Calculations on Mn₂IrCo₂NiGa₂ (P4̄m2) with MS1 yield a magnetic moment of 9.21 μB/formula unit.
Calculations on Ba₃LaCuAs₄ (P2₁/c) with DFT (r2SCAN) yield a magnetic moment of 0.00 μB/formula unit.
Calculations on CrPtAl (P6₃/mmc) with AM05+SOC (remark: not the ground state) yield a magnetic moment of 3.24 μB/formula unit.
With DFT (r2SCAN), we obtain for Na₂AuBi (Cmcm) a magnetic moment of 0.00 μB/formula unit.
With DFT (r2SCAN), we obtain for Mn₂PtAl (Pnma) a magnetic moment of 0.00 μB/formula unit.
Calculations on SrFeBP₂O₈(OH)₂ (C2/c) with r2SCAN+U yield a magnetic moment of 0.00 μB/formula unit.
With DFT (r2SCAN), we obtain for Zn₂Co₂N (P4/mmm) (remark: other calculations of this phase find no net moment) a magnetic moment of 1.77 μB/formula unit.
Calculations on NaBa(N₃)₂F (I4/mcm) with r2SCAN+rVV10 yield a magnetic moment of 0.00 μB/formula unit.
With r2SCAN+U+rVV10, we obtain for W2NCl8 (P-1) a magnetic moment of 1.00 μB/formula unit.
Calculations on RbPtTe (P6₃/mmc) with DFT (r2SCAN) yield a magnetic moment of 0.00 μB/formula unit.
Calculations on NbMo2CrN2 (P4mm) with hybrid DFT (HSE06) (remark: doubtful; another spin order may be lower) yield a magnetic moment of 1.75 μB/formula unit.
Calculations on Fe₆GeSi (P4/mmm) with DFT (LDA) yield a magnetic moment of 11.90 μB/formula unit.
Calculations on BaIn₂BiSb (Pnma) with r2SCAN+rVV10 yield a magnetic moment of 0.00 μB/formula unit.
With hybrid DFT (HSE06), we obtain for Sc₃InO₆ (R3̄) a magnetic moment of 0.00 μB/formula unit.
Calculations on Ba2Cr5S10 (P-1) with DFT (r2SCAN) yield a magnetic moment of 0.00 μB/formula unit.
Calculations on Fe3Zn2Ge (P6/mmm) with DFT (r2SCAN) yield a magnetic moment of 6.31 μB/formula unit.
With DFT (r2SCAN), we obtain for La2B4O9 (P-1) a magnetic moment of 0.00 μB/formula unit.
Calculations on Zr₂GeO₆ (I4₁/a) with DFT (r2SCAN) yield a magnetic moment of 0.00 μB/formula unit.
With DFT (r2SCAN), we obtain for InSn4Te (R-3m) a magnetic moment of 0.00 μB/formula unit.
With DFT (r2SCAN), we obtain for SmMoMnGe₂ (P4/nmm) (remark: 4f moments left out) a magnetic moment of 0.00 μB/formula unit.
With r2SCAN+rVV10, we obtain for CsY₄Se₅ (P6̄m2) a magnetic moment of 0.00 μB/formula unit.
Calculations on Mn₄AuC₂As (P6̄m2) with HISS (remark: other calculations of this phase find no net moment) yield a magnetic moment of 15.19 μB/formula unit.
With DFT (r2SCAN), we obtain for Sr₂AuSb (Fm3̄m) a magnetic moment of 0.00 μB/formula unit.
With optPBE-vdW, we obtain for CrIr₃ (Pm3̄m) a magnetic moment of 1.20 μB/formula unit.